Computed values

## Sr₃GeH₂ [Cmcm]
r2SCAN+rVV10 results
conduction-band effective mass: 0.25 mₑ

## InGa₄As₂Sb₃ [I-4m2]
DFT-PBEsol results
incompressibility: 54 GPa

## KSnSb [P63mc]
r2SCAN+rVV10 and r2SCAN results
hole Fröhlich coupling constant: 0.329
polaron binding energy Ep (holes): 5.3 meV
polaronic hole mass: 0.34 mₑ
average LO phonon energy: 16 meV

## ZrSeS [Pmn2₁]
r2SCAN+rVV10 results
distance to the convex hull: 10 meV per atom
atomization energy per atom: 5.59 eV atom⁻¹
crystallographic density Dx: 4.52 g/cm³

## K₇CaLu₂B₁₅O₃₀ [R32]
DFT (r2SCAN) results
distance between the nearest boron and oxygen atoms: 1.33 Å
distance between the nearest lutetium and oxygen atoms: 2.16 Å
distance between the nearest calcium and oxygen atoms: 2.36 Å
distance between the nearest potassium and oxygen atoms: 2.71 Å

## kesterite Ag₂ZnSiS₄, +1.6% uniaxial strain along [110]
PET-OMat-S (machine-learned potential) results
softest optical mode frequency at q = 0 (negative if unstable): 31.83 cm⁻¹

## Cr₄Ru [I4/m], -1% biaxial strain in the (001) plane
hybrid DFT (HSE06) results
softest optical mode frequency at q = 0 (negative if unstable): 178.1 cm⁻¹

## CaHfSi₂O₇ [C2]
DFT (r2SCAN) results
ΔEf: -3.37 eV atom⁻¹

## VO(AsO4) [Cc]
DFT (r2SCAN) results
average partial charge on vanadium by Bader partitioning: 2.36 e
average partial charge on arsenic by Bader partitioning: 2.90 e
average partial charge on oxygen by Bader partitioning: -1.05 e

## ZrSi₂(010) on a Si₂CN₄(100) substrate
r2SCAN+rVV10 results
remark: this method failed a lab check: work of separation
work of separation: 2.05 J m-2

## Zr3Ti [Imm2]
DFT (r2SCAN) results
interband imaginary permittivity ε″ at 3 eV: 16
interband imaginary permittivity ε″ at 5 eV: 7.7

## Ta₃Rh₅ [Cmmm], -1.2% biaxial strain in the (010) plane
DFT (r2SCAN) results
cell volume per atom: 15.1 A^3/atom